| Formula | Symmetry | Theory | Result |
|---|---|---|---|
| trigonal Sn₂InAu₂Si₃ | P3̄m1 | DFT-r2SCAN | unit cell volume 370.4 Å³; number of atoms in the cell 16; volume per atom 23.15 Å³ |
| rhombohedral SnMo₃W₃Ge | R3 | DFT-PBEsol | unit cell volume (hexagonal axes) 376.1 Å³; number of formula units Z 3 |